With DFT (LDA), we obtain for the scandium aluminum nitride ScAl2N3 (space group I-4m2) a unit cell volume of 136.2 Å³, a number of atoms in the cell of 12 and a volume per atom of 11.35 Å³.
Calculations on the scandium rhodium phosphide ScRhP (space group P-62m) with DFT-PBE yield a unit cell volume of 137.1 Å³, a number of atoms in the cell of 9 and a volume per atom of 15.23 Å³.
Calculations on Sr2AgCu2V3O12 (space group C2/c) with r²SCAN+U yield a volume of the unit cell of 1082 Å³ and a number of atoms in the cell of 80.
With DFT (r2SCAN), we obtain for lead cobalt tungstate (space group C2/m) a volume of the conventional unit cell of 253.6 Å³, a number of formula units Z of 2 and a volume per atom of 12.68 Å³.
Calculations on K4SbBr (space group C2/c) with r²SCAN+rVV10 yield a unit cell volume of 1112 Å³ and a number of atoms in the cell of 24.
Calculations on the cesium copper gold oxide Cs2CuAuO4 (space group Amm2) with DFT (r2SCAN) yield a conventional cell volume of 374.9 Å³, a number of formula units Z of 2 and a volume per atom of 23.43 Å³.
With PET-OMat-S (machine-learned potential), we obtain for SiGe (space group P-6m2) a unit cell volume (8 atoms) of 176.0 Å³.
Calculations on Cs2NbClF6 (space group Fmm2) with r²SCAN+rVV10 yield a cell volume of 1041 Å³ and a number of atoms in the cell of 40.
With DFT-PBEsol, we obtain for the lithium gold lead nitride LiAuPbN2 (space group P-4m2) a volume of the unit cell (Z = 1) of 74.07 Å³ and a volume per atom of 14.81 Å³.
Calculations on the scandium zirconium beryllium boride ScZr5Be2B10 (space group C2/m) with DFT (r2SCAN) yield a volume of the unit cell of 385.2 Å³ and a number of formula units Z of 2.
Calculations on RaSr2TeO6 (space group I-4) with DFT (r2SCAN) yield a cell volume of 314.4 Å³, a number of formula units Z of 2 and a volume per atom of 15.72 Å³.
Calculations on sulfuric anhydride (space group P2_1/c) with r²SCAN+rVV10 yield a cell volume V (16 atoms) of 203.3 Å³.
Calculations on the palladium bromide PdBr (space group R-3m) with r²SCAN+rVV10 yield a unit cell volume (hexagonal axes, 12 atoms) of 262.9 Å³.
Calculations on Zr3Zn intermetallic (space group P4/nmm) with DFT (r2SCAN) yield a unit cell volume (Z = 2) of 168.6 Å³.
With LAK, we obtain for BaCdC2O6 (space group R-3m) a unit cell volume (hexagonal axes) of 419.1 Å³ and a number of formula units Z of 3.
With rMS-RPBEl, we obtain for Nb2WAl intermetallic (space group P4/mmm) a unit cell volume (4 atoms) of 67.36 Å³ and a volume per atom of 16.84 Å³.
Calculations on Cu2In intermetallic (space group Cmcm) with HISS yield a volume of the unit cell (12 atoms) of 182.6 Å³ and a volume per atom of 15.22 Å³.
With DFT (r2SCAN), we obtain for the magnesium palladium aluminum antimonide Mg2Pd4AlSb (space group P4/mmm) a volume of the unit cell (Z = 1) of 127.8 Å³.
Calculations on the scandium ruthenium carbide ScRu3C (space group Pm-3m) with optB86b-vdW yield a cell volume (5 atoms) of 66.73 Å³.
With SOGGA11, we obtain for SrGeF (space group R-3m) (remark: doubtful: it relaxed to a cell whose proportions differ from the given one's by over 8%) a volume of the unit cell (hexagonal axes) of 429.4 Å³ and a number of atoms in the cell of 18.
With DFT (r2SCAN), we obtain for HfZrIr6B (space group F-43m) a conventional cell volume of 525.0 Å³ and a number of formula units Z of 4.
With DFT (r2SCAN), we obtain for KLaTi2O6 (space group Pmm2) a cell volume V (10 atoms) of 119.4 Å³.
Calculations on fluorite-type lanthanum dihydride with PET-OMATPES (a learned potential that was trained on r²SCAN), at its own relaxed structure and not DFT's yield a volume of the unit cell (12 atoms) of 182.0 Å³.
Calculations on the cesium bismuth selenide CsBi3Se5 (space group Pnma) with r²SCAN+rVV10 yield a unit cell volume (36 atoms) of 1153 Å³.